CuInCrS4 [Imma] was studied in r2SCAN, where its orbital-resolved DOS at EF for Cu 3d (eV⁻¹ per Cu atom) equals 0.73, its orbital-resolved DOS at EF for In 5s (eV⁻¹ per In atom) equals 0.007, its orbital-resolved DOS at EF for In 5p (eV⁻¹ per In atom) equals 0.036, its orbital-resolved DOS at EF for Cr 3d (eV⁻¹ per Cr atom) equals 0.28 and its orbital-resolved DOS at EF for S 3p (eV⁻¹ per S atom) equals 0.50.